- As1 Co1 Fe1 (P4/nmm): PBEsol+DMFT Sommerfeld coefficient γ 77.76 mJ/(mol K²)
- Ti2NbCu6 (P6/mmm), at 4.5 GPa: PBEsol+DMFT Sommerfeld coefficient γ 11.331 mJ/(mol K²)
- Al1 Co2 Ni1(100) slab (I$\bar{4}$m2), film 3.6 angstroms in thickness: PBEsol+DMFT Sommerfeld coefficient γ 44.68 mJ/(mol K²)
- Mo2 Zn1 (P$\bar{3}$m1): PBEsol+DMFT Sommerfeld coefficient γ 2.880 mJ/(mol K²)
- As1 Pd1 Rh1, (100)-oriented film, slab thickness of about 8 Å, indexed in the ordered cell, Rh atoms nearest the surface replaced with Cu: PBEsol+DMFT Sommerfeld coefficient γ 5.109 mJ/(mol K²)
- B2 Pt1 Rh1 (I$\bar{4}$m2), under 4.5 GPa: PBEsol+DMFT Sommerfeld coefficient γ 5.368 mJ/(mol K²)
- Fe1 Rh1 Ta1 Zn1 (F$\bar{4}$3m): PBEsol+DMFT Sommerfeld coefficient γ 1.776 mJ/(mol K²)
- Ba1 Co2 P4 (I4/mmm): PBEsol+DMFT Sommerfeld coefficient γ 14.784 mJ/(mol K²)